First-principles data

Crystal; Symmetry; Theory; Frequency of the most intense IR-active phonon [1/cm]; Intensity of the strongest IR band [km/mol]; Total IR intensity [km/mol]; Highest polar LO phonon frequency [1/cm]
sodium zinc orthosilicate; No. 33; r²SCAN; 893; 709; 3809; 997
Ca11Al14O32; No. 5; r²SCAN; 847; 2558; 33275; 987
Mg3NiO4; No. 221; PBEsol+U; 407; 2898; 4665; 655
AuIn5Te8; C2; r²SCAN+rVV10 and r²SCAN; 139; 245; 1810; 188
BiMoF6; No. 148; r²SCAN+U and HSE06; 389; 1462; 3419; 567
Ca2NI; P63/mmc; r²SCAN; 270; 2049; 2837; 468
Na2Te2O7; No. 74; r²SCAN; 666; 1330; 7519; 838
potassium tetrabromoindate; No. 52; r²SCAN+rVV10 and r²SCAN; 226; 84.7; 442; 252
Ca2RhF8; No. 12; r²SCAN and HSE06; 646; 548; 3287; 716
Ca5Zr3F22; No. 18; r²SCAN; 450; 605; 10429; 604
AgBiW2O8; I-4; r²SCAN; 732; 4023; 11694; 874
CuMg3O4; No. 65; r²SCAN and HSE06; 450; 1320; 4873; 733